DFT results

1. Cl6FK3Mg2 in I4/mmm: r2SCAN+rVV10 electron band mass 0.44 m_0
2. CeLi4P2 in R-3m: r2SCAN m(Ce) 1.11 μ_B
3. calcite-type iron(III) borate in R-3c: r2SCAN+U theoretical band gap Eg 2.63 eV
4. AgAl3Y2Zn4 in P-4m2: r2SCAN interband ε2 at 3 eV 15, interband ε2 at 5 eV 7.2
5. cubic MgAu(110)/tetragonal PbTiO3(100) interface: r2SCAN+rVV10 with HSE06 band edges (remark: this method failed a lab check: a barrier's change between two metals on one substrate) Schottky barrier Φn 0.261 eV, Schottky barrier Φp 2.60 eV
6. BaSrCaFeO6 in F-43m: r2SCAN+U colour parameter L* 56, CIELAB a* -2, b* -16, CIELAB chroma C* 16
7. Mg3Se2Te in Cc, Sb_Te, 1 out of 8: optB88-vdW cell spin magnetic moment 1.001 μ_B, maximum atom-resolved spin moment 0.247 μ_B
8. BaWO4(001)/Mo(110) interface: r2SCAN+rVV10 with HSE06 band edges Schottky barrier Φn 1.70 eV
9. Al7Cr in Fm-3m: PBEsol density of states within about 0.4 eV of the Fermi energy 0.515 states/eV per atom, spin polarization P close to the Fermi level -2.60 %, maximum atom-resolved spin moment 2.751 μ_B
10. Ca2SnO2S2 in C2/m, at 300 K: r2SCAN κph 3.6 W m⁻¹ K⁻¹, kL (no isotope scattering) 3.7 W m⁻¹ K⁻¹, lattice contribution to the thermal conductivity with 100 nm grains 2.8 W m⁻¹ K⁻¹, phonon thermal diffusivity 1.8 mm²/s, heat capacity at constant volume (Cv) 1.97 MJ/(m³ K), heat-capacity-weighted anharmonic phonon linewidth as a percentage of frequency 2.8
11. LiTlTeS3 in Cmcm: r2SCAN Tl 6s partial density of states at the Fermi level per eV per Tl atom 0.004, Tl 6p partial density of states at the Fermi level per eV per Tl atom 0.006, Te 5s partial density of states at the Fermi level per eV per Te atom 0.061, Te 5p partial density of states at the Fermi level per eV per Te atom 0.089, S 3p partial density of states at the Fermi level per eV per S atom 0.11
12. Al2CFe2La2 in C2/m: r2SCAN (remark: without LO-TO splitting) highest optical phonon frequency at Γ 831 1/cm